| Crystal | Space group | Theory | Result |
|---|---|---|---|
| MgNiF4 | Cmmm | r2SCAN+U | magnetic transition temperature from mean-field theory (MFT) 5.6 K; paramagnetic Curie–Weiss temperature -0.16 K |
| CaLa6Mg5 | Cmmm | r2SCAN meta-GGA | enthalpy of formation -0.08 eV atom⁻¹ |